Simulation summary

r2SCAN+U predicts that K3VF6 in C2/m has a total magnetic moment per formula unit of 2.0 μB.

DFT-PBEsol gives Pt5Ge4 in I4/m a net moment of 0.00 μB/formula unit.

DFT-r2SCAN predicts that Ta2Ir3Zn2 in I4/mmm, No. 139 has a magnetic moment of 0.00 μB/formula unit.

DFT-r2SCAN gives YPd5Al2 in I4/mmm, No. 139 a magnetic moment of 0.00 μB/formula unit.